r²SCAN+rVV10 gives monoclinic InSbTe3 (P2_1/m) a modulus of rigidity (G) of 15.2 GPa, an elastic modulus of 39.1 GPa, a Poisson's coefficient ν of 0.28, a ρ of 6.36 g/cm^3, a bulk modulus B of 28.5 GPa and a universal anisotropic index of 0.59.

r2SCAN gives trigonal SrGeTeO6 (P312) a modulus of rigidity (G) of 56 GPa and an elastic modulus of 144 GPa.